According to r2SCAN, a self-trapped electron in Sc2WO6 (P42/mnm) has a trapping energy of 0.53 eV, an energy level below the conduction band minimum of 1.42 eV, a strain energy of the distorted lattice of 0.89 eV and an activation energy for hopping of 0.27 eV.

According to r2SCAN+rVV10, Rb3K2CuAs2 (R-3m) has a density-of-states mass of conduction electrons of 0.23 m0, an effective density of states in the conduction band at 300 K of 2.8e+18 cm^-3, an E_CB2 − E_CB1 of 1.39 eV, a mh* of 2.5 m0, a hole density-of-states effective mass of 8.1 m0 and an effective valence band density of states (300 K) of 5.8e+20 cm^-3.